DFT results

SbCrO3 in R3c
functional: HISS
remark: doubtful
cell volume (hexagonal axes, 30 atoms): 370.5 Å³

Cu2ZnGeSeS2Te in Cm
functional: r2SCAN0
cell volume: 340.3 Å³
number of atoms in the cell: 16
volume per atom: 21.27 Å³